DFT results

crystal	space group	method	result
FeMgSrH$_6$	F$\bar{4}$3m, No. 216	DFT-PBEsol	conventional cell volume (Z = 4) 328.4 Å³
HfCs$_2$Cl$_4$Br$_2$	I4/mmm, No. 139	DFT-PBEsol	conventional cell volume (Z = 2) 581.1 Å³